Crystal	Space group	Functional	Result
CuAu-I ordered GaInAs₂	-	GGA-PBE	unit-cell volume 106.4 Å³; number of atoms in the cell 4
Sn₂Ta	I4/mcm	WC	volume of the conventional unit cell (12 atoms) 266.4 Å³; volume per atom 22.20 Å³
SrCuInSe3	P21/m	GGA-PBEsol	conventional cell volume 287.2 Å³; number of formula units Z 2; volume per atom 23.94 Å³
Ru₂CaO₆	P3̄1m	GGA-PBEsol	unit cell volume 111.4 Å³; number of formula units Z 1
Sn2PtS2Se4	Cm	MACE-MPA-0+D3(BJ) (machine-learned potential)	unit cell volume (18 atoms) 414.3 Å³; volume per atom 23.02 Å³
S	I4/mmm	rev-vdW-DF2	unit-cell volume (4 atoms) 88.84 Å³
GeHfS2Te2	P-3m1	rev-vdW-DF2	cell volume 143.2 Å³; number of formula units Z 1
Al₂AuAgO₄	P6̄m2	SevenNet-l3i5 (machine-learned potential)	cell volume V (Z = 1) 91.77 Å³
PtTiS₂Se₂	P2/m	rVV10	cell volume (Z = 1) 128.1 Å³
NdSb	Fm-3m	r²SCAN+rVV10	volume of the unit cell (8 atoms) 258.4 Å³; volume per atom 32.30 Å³
VFe2Pd9	P4/mmm	r²SCAN	unit-cell volume (12 atoms) 173.2 Å³; volume per atom 14.43 Å³
IrAsS	Pmn2₁	LDA	conventional cell volume 99.05 Å³; number of atoms in the cell 6